Computed values

[r²SCAN] ScZr2TiN4 in P2/m: energy above the convex hull = 49 meV/atom, crystal binding energy relative to isolated atoms = 6.88 eV/atom, DOS at the Fermi level = 0.35 per eV per atom, bare linear specific-heat coefficient γb = 6.48 mJ/(mol K²), volumetric mass density = 6.12 g cm⁻³
[PBEsol+DMFT] HfTaNbWSi₂ in Ama2: Sommerfeld coefficient γ = 7.950 mJ/(mol K²)
[PBEsol+DMFT] TiLi in P4/nmm: Sommerfeld coefficient γ = 5.436 mJ/(mol K²)
[r²SCAN] CoNi₃Cu in R3m: energy above the convex hull = 32 meV/atom, crystal binding energy relative to isolated atoms = 4.49 eV/atom, DOS at the Fermi level = 0.89 per eV per atom, bare linear specific-heat coefficient γb = 10.50 mJ/(mol K²), volumetric mass density = 9.28 g cm⁻³
[PET-MAD, harmonic, at constant volume, on a structure that the potential relaxed and DFT didn't] Sr2Mg3S5 in C2/m: harmonic vibrational heat capacity at T = 298 K using a machine-learning force field (MLFF) = 228 J/(mol K)
[r²SCAN] Ni2Ga3 in P-3m1: energy above the convex hull = 0.0 meV/atom, crystal binding energy relative to isolated atoms = 3.99 eV/atom, DOS at the Fermi level = 0.26 per eV per atom, bare linear specific-heat coefficient γb = 3.05 mJ/(mol K²), volumetric mass density = 7.98 g cm⁻³
[PBEsol+DMFT] Ni₂AsSe₂ in P6₃/mmc, 2D sheet, 4 monolayers: Sommerfeld coefficient γ = 7.200 mJ/(mol K²)
[PBEsol+DMFT] ZrTiGe₂Sb₂ in P4mm: Sommerfeld coefficient γ = 5.760 mJ/(mol K²)
[a learned potential, harmonic, on a structure that the potential relaxed and DFT didn't] SnS₂ in I4̄2d: MLIP ratio of the top to the bottom of the first phonon gap (1 if gapless) = 1.92, MLIP zero-point energy E_ZPE = 38.7 meV/atom, vibrational entropy at 298 K from a machine-learning potential = 98.7 J/(mol K) [experiment: SnS2 (hexagonal, P-3m1): standard entropy = 87.4 J/(mol K) (298 K)]
[PBEsol+DMFT] Y₂TiPd₆ in P6/mmm, in the unit cell of Y₂TiCu₆: Sommerfeld coefficient γ = 20.601 mJ/(mol K²)
[r2SCAN+rVV10] In₃SeF₇ in P3m1: heat capacity Cv at 50 K = 68 J/(mol K), heat capacity Cv at 100 K = 132 J/(mol K), heat capacity Cv at 200 K = 209 J/(mol K), heat capacity Cv at 298 K = 240 J/(mol K), heat capacity Cv at 600 K = 265 J/(mol K), heat capacity Cv at 1000 K = 271 J/(mol K)
[r²SCAN] V₂FePd₆ in Fmmm: energy above the convex hull = 1 meV/atom, crystal binding energy relative to isolated atoms = 4.56 eV/atom, DOS at the Fermi level = 0.55 per eV per atom, bare linear specific-heat coefficient γb = 11.61 mJ/(mol K²), volumetric mass density = 10.2 g cm⁻³
[r²SCAN] VMn2CoIr2Ga2 in P-4m2: energy above the convex hull = 0.0 meV/atom, crystal binding energy relative to isolated atoms = 4.92 eV/atom, DOS at the Fermi level = 0.44 per eV per atom, bare linear specific-heat coefficient γb = 8.24 mJ/(mol K²), volumetric mass density = 11.53 g cm⁻³, heat of formation with spin-orbit effects included = -0.441 eV/atom
[r²SCAN] alpha-SrSi₂: mean coefficient of linear thermal expansion at T = 300 K = 11.13 ppm/K, macroscopic Grüneisen parameter at 300 K = 1.339, isobaric heat capacity at 300 K = 68.49 J/(mol K), entropy at 298.15 K = 90.00 J/(mol K)
[r²SCAN] 2H-CuInO₂: S_vib at 50 K = 10.4 J/(mol K), S_vib at 100 K = 30.4 J/(mol K), S_vib at 200 K = 66.8 J/(mol K), S_vib at 298 K = 96.0 J/(mol K), S_vib at 600 K = 157.6 J/(mol K), S_vib at 1000 K = 206.8 J/(mol K)
[r²SCAN] Nb2CoPt in P4/mmm: energy above the convex hull = 56 meV/atom, crystal binding energy relative to isolated atoms = 6.18 eV/atom, DOS at the Fermi level = 0.78 per eV per atom, bare linear specific-heat coefficient γb = 7.36 mJ/(mol K²), volumetric mass density = 11.86 g cm⁻³, heat of formation with spin-orbit effects included = -0.365 eV/atom